a hydrogen-like model (on r2SCAN+rVV10's band mass) predicts that the Sn_Ag defect in monoclinic Ag2CdSnTe3S (Cm) (remark: a hydrogen-like estimate) has a donor ionisation energy EC − ED calculated with DD-RSH-CAM of 0.01 eV and a DD-RSH-CAM depth of the defect's deepest level from the nearer band edge of 0.01 eV.
the study of a defect in DD-RSH-CAM (on r2SCAN's structures) gives the N_O defect in rhombohedral Y3As5O12 (R3) a donor ionisation energy EC − ED calculated with DD-RSH-CAM of 3.88 eV, an EA − E_VBM of the defect (DD-RSH-CAM) of 2.05 eV and a DD-RSH-CAM depth of the defect's deepest level from the nearer band edge of 2.05 eV.
the study of a defect in DD-RSH-CAM (on r2SCAN's structures) predicts that N vacancy in MgZnSnGeN4 (Pc) has a donor ionisation energy EC − ED calculated with DD-RSH-CAM of 0.13 eV and a distance of the deepest anion-vacancy transition level from the closest band edge in DD-RSH-CAM of 0.65 eV.
a hydrogen-like model (on r2SCAN's band mass) gives the Al_Mg defect in normal spinel magnesium aluminum oxide (remark: a hydrogen-like estimate) a donor ionisation energy EC − ED calculated with DD-RSH-CAM of 0.09 eV and a DD-RSH-CAM depth of the defect's deepest level from the nearer band edge of 0.09 eV.